DFT results

Within r2SCAN+rVV10 with HSE06 band edges, the hexagonal Be(0001)/cubic CaS(100) contact (remark: this method failed a lab check: a barrier's change between two metals on one substrate) is found to have a φBn of 1.92 eV and a φBp of 1.47 eV. WCrAl2 in P4mm was studied in r²SCAN, where its shear modulus G equals 118 GPa, its Young's modulus E equals 293 GPa, its Poisson coefficient equals 0.24, its crystallographic density Dx equals 8.52 g/cm3, its K equals 184 GPa and its elastic anisotropy index Aᵁ equals 0.50.